First-principles data

MgScPdIn in F4̄3m
functional: OFR2
volume of the conventional unit cell (16 atoms): 299.9 Å³

ZrPt5Co2 in I4/mmm
functional: EAM (force field)
volume of the conventional unit cell: 238.8 Å³
number of atoms in the cell: 16
volume per atom: 14.93 Å³

Ac₂TcO₆ in P2₁/c
functional: r²SCAN
volume of the conventional unit cell (18 atoms): 285.8 Å³

Ag2Li2TiS4 in Aem2
functional: PET-OMat-S (machine-learned potential)
volume of the conventional unit cell: 775.9 Å³
number of atoms in the cell: 36

CoPb8 in P-62m
functional: vdW-DF3-opt2
volume of the conventional unit cell: 250.4 Å³
number of atoms in the cell: 9

PdIn₂ in I4/mcm
functional: LDA
volume of the conventional unit cell: 234.1 Å³
number of formula units Z: 4
volume per atom: 19.51 Å³

Ta₂Nb₂C₃Si in R3m
functional: MACE-MPA-0 (machine-learned potential)
volume of the conventional unit cell (hexagonal axes, Z = 3): 305.7 Å³
volume per atom: 12.74 Å³

Ti₂RhPtIn₂ in P6̄m2
functional: PBEsol
volume of the conventional unit cell: 99.53 Å³
number of atoms in the cell: 6

NiPd₂Au₂ in C2/m
functional: r²SCAN
volume of the conventional unit cell: 152.7 Å³
number of atoms in the cell: 10
volume per atom: 15.27 Å³

CsBSe₃ in P2₁/c
functional: PBE
volume of the conventional unit cell (Z = 4): 618.6 Å³

Ba₄SrPbCa₂Se₆S₂ in P1
functional: PET-MAD-S 1.6 (machine-learned potential)
volume of the conventional unit cell: 501.1 Å³
number of atoms in the cell: 16
volume per atom: 31.32 Å³

AuGeNbO5 in P3
functional: r²SCAN
volume of the conventional unit cell (Z = 3): 287.8 Å³

DyPaPo₄ in Imm2
functional: r2SCAN+rVV10
volume of the conventional unit cell (Z = 2): 393.2 Å³
volume per atom: 32.77 Å³

C₆H₁₇BiN₂O₅ in P1̄
functional: r2SCAN+D3(BJ)
volume of the conventional unit cell (Z = 2): 536.4 Å³

AuPdSn₂ in P3̄m1
functional: r2SCAN+SOC
volume of the conventional unit cell (4 atoms): 84.80 Å³

K₂TeO₄ in Fddd
functional: r²SCAN
volume of the conventional unit cell (Z = 8): 1121 Å³

PbMg2ZnSe4 in Pm
functional: PET-MAD-S 1.6 (machine-learned potential)
volume of the conventional unit cell: 218.1 Å³
number of atoms in the cell: 8

CrVW2O8 in Cmmm
functional: r2SCAN+U
volume of the conventional unit cell (24 atoms): 259.2 Å³
volume per atom: 10.80 Å³

MoRu5 in Cm
functional: r²SCAN
volume of the conventional unit cell (Z = 2): 166.6 Å³
volume per atom: 13.88 Å³

Cr₄OF₁₁ in C2
functional: r2SCAN+U
volume of the conventional unit cell (32 atoms): 366.1 Å³
volume per atom: 11.44 Å³

VInO₂ in R3̄m
functional: vdW-DF-C09
volume of the conventional unit cell (hexagonal axes): 157.3 Å³
number of atoms in the cell: 12
volume per atom: 13.11 Å³

ordered Cd₀.₅Zn₀.₅Se in Cm
functional: WC
volume of the conventional unit cell: 408.4 Å³
number of atoms in the cell: 16
volume per atom: 25.52 Å³

GeSnSTe in P4/mmm
functional: PBE
volume of the conventional unit cell: 105.4 Å³
number of formula units Z: 1

VNb2MoSi8 in P4/mmm
functional: PET-OMat-S (machine-learned potential)
volume of the conventional unit cell: 168.4 Å³
number of formula units Z: 1
volume per atom: 14.03 Å³

Li₃CrH₂O₂ in Cmmm
functional: PBE0
volume of the conventional unit cell (Z = 2): 127.7 Å³

RhPt3 in P4/mmm
functional: r²SCAN
volume of the conventional unit cell: 59.80 Å³
number of formula units Z: 1

V₂PdAgS₄ in P3̄m1
functional: r²SCAN
volume of the conventional unit cell: 132.0 Å³
number of formula units Z: 1
volume per atom: 16.50 Å³

Ti3Cu4Sn4 in P-42m
functional: r²SCAN
volume of the conventional unit cell: 639.2 Å³
number of atoms in the cell: 33
volume per atom: 19.37 Å³

Cr₃WO₆ in R3
functional: r2SCAN+U
volume of the conventional unit cell (hexagonal axes, 30 atoms): 308.4 Å³
volume per atom: 10.28 Å³

cubic CdSe in F4̄3m
functional: vdW-DF2
volume of the conventional unit cell: 258.1 Å³
number of formula units Z: 4
volume per atom: 32.27 Å³

HfSiO4 in I41/amd
functional: PBE
volume of the conventional unit cell (Z = 4): 265.6 Å³

YNbN₂ in R3̄m
functional: r²SCAN
volume of the conventional unit cell (hexagonal axes, 12 atoms): 147.2 Å³